Q: What does LDA give for HfSnO4 [Cmmm]?
A: The cell volume (Z = 2) is 144.6 Å³.

Task: estimate the r2SCAN result for RuCrP [No. 62].
Answer: unit cell volume 160.2 Å³ and number of atoms in the cell 12

Q: What does PET-OMat-S (machine-learned potential) give for InSc<sub>2</sub>YN<sub>4</sub> [No. 119]?
A: The unit cell volume is 204.2 Å³, the number of formula units Z is 2 and the volume per atom is 12.76 Å³.

Q: What does PBE+D3(BJ) give for TiMo2VTe8 [Pm]?
A: The conventional cell volume (Z = 1) is 287.5 Å³.

Task: estimate the r2SCAN result for Na<sub>2</sub>BiAsSnS<sub>6</sub> [No. 143].
Answer: unit cell volume (11 atoms) 263.2 Å³

Q: What does r²SCAN+U give for CaFeVO5 [C2/c]?
A: The volume of the unit cell is 394.6 Å³ and the number of formula units Z is 4.

Task: estimate the PET-OMat-S (machine-learned potential) result for PuGe<sub>3</sub> [No. 221] (remark: not the ground state).
Answer: unit cell volume 71.22 Å³ and number of formula units Z 1

Q: What does MACE-MPA-0 (machine-learned potential) give for CrWMoN<sub>3</sub> [No. 156]?
A: The unit-cell volume (6 atoms) is 57.32 Å³.

Q: What does r²SCAN-L give for NaB<sub>15</sub> [No. 74]?
A: The unit cell volume (Z = 4) is 505.0 Å³.

Q: What does MACE-MPA-0 (machine-learned potential) give for Ti<sub>3</sub>SiO<sub>8</sub> [No. 12]?
A: The cell volume V (Z = 2) is 238.5 Å³.

Q: What does MACE-MPA-0 (machine-learned potential) give for ordered Sn<sub>0.3125</sub>Ge<sub>0.625</sub>Si<sub>0.0625</sub> [No. 156]?
A: The unit cell volume (16 atoms) is 427.2 Å³.

Q: What does PBEsol give for W<sub>3</sub>Ta<sub>2</sub>C<sub>2</sub>N<sub>3</sub> [No. 156]?
A: The volume of the conventional unit cell is 104.1 Å³ and the number of atoms in the cell is 10.

Task: estimate the PBE result for Co<sub>2</sub>NbTiSi<sub>2</sub> [No. 11].
Answer: unit-cell volume 158.6 Å³ and number of atoms in the cell 12

Q: What does r²SCAN+rVV10 give for HfLa<sub>3</sub>Se<sub>6</sub> [No. 58]?
A: The volume of the conventional unit cell (Z = 4) is 1045 Å³.

Task: estimate the Stillinger-Weber (force field) result for Zn<sub>2</sub>CdS<sub>2</sub>Se [No. 156].
Answer: unit cell volume (Z = 1) 133.4 Å³ and volume per atom 22.24 Å³

Task: estimate the PET-OMat-S (machine-learned potential) result for KRbBrI [No. 123].
Answer: unit cell volume 181.2 Å³, number of atoms in the cell 4 and volume per atom 45.30 Å³

Task: estimate the PBEsol result for Bi<sub>4</sub>AlIn<sub>3</sub> [No. 160].
Answer: unit cell volume (hexagonal axes) 873.8 Å³, number of formula units Z 3 and volume per atom 36.41 Å³

Task: estimate the r2SCAN result for Zr4IrGa [P4/mcc].
Answer: unit cell volume 246.0 Å³, number of formula units Z 2 and volume per atom 20.50 Å³

Task: estimate the PBEsol result for VMgCl<sub>6</sub> [No. 148].
Answer: cell volume V (hexagonal axes, 24 atoms) 510.3 Å³ and volume per atom 21.26 Å³

Q: What does PBEsol give for Cd4Hg2Se2TeS3 [C2]?
A: The volume of the conventional unit cell (Z = 2) is 659.2 Å³.

Task: estimate the r²SCAN+U result for CoWO3(BO3) [P1].
Answer: cell volume V (9 atoms) 90.45 Å³ and volume per atom 10.05 Å³

Q: What does PBEsol give for infinite-layer SrCuO2 [P4/mmm]?
A: The unit-cell volume is 52.02 Å³, the number of atoms in the cell is 4 and the volume per atom is 13.00 Å³.

Task: estimate the r2SCAN result for Cd2SiO4 [I4/mmm].
Answer: unit-cell volume 146.1 Å³ and number of atoms in the cell 14

Task: estimate the r2SCAN result for PbKCsF<sub>6</sub> [No. 149].
Answer: unit cell volume (Z = 1) 213.6 Å³ and volume per atom 23.73 Å³

Q: What does r2SCAN give for K3Ta2As4O12Cl [P-3]?
A: The unit-cell volume (Z = 1) is 386.1 Å³ and the volume per atom is 17.55 Å³.

Task: estimate the LDA result for InGaZnO<sub>4</sub> (indium gallium zinc oxide) [No. 160].
Answer: cell volume (hexagonal axes, 21 atoms) 237.1 Å³

Task: estimate the PBE+D3 result for zinc-blende ZnO.
Answer: volume of the unit cell (8 atoms) 97.42 Å³

Q: What does PET-OMAD-S (machine-learned potential) give for MgZn4O5 [Cm]?
A: The volume of the conventional unit cell is 236.4 Å³, the number of formula units Z is 2 and the volume per atom is 11.82 Å³.

Q: What does r2SCAN give for W<sub>3</sub>FeV<sub>4</sub> [No. 229]?
A: The conventional cell volume is 220.4 Å³ and the number of atoms in the cell is 16.

Task: estimate the PBE result for Sn<sub>2</sub>NiCu<sub>3</sub>Ag<sub>2</sub> [No. 6].
Answer: unit-cell volume 127.6 Å³, number of formula units Z 1 and volume per atom 15.94 Å³

Task: estimate the r2SCAN result for CaCdO2 [I41/amd].
Answer: unit-cell volume 213.4 Å³ and number of formula units Z 4

Q: What does PET-MAD-S 1.6 (machine-learned potential) give for WTa [No. 74]?
A: The unit cell volume (8 atoms) is 135.0 Å³.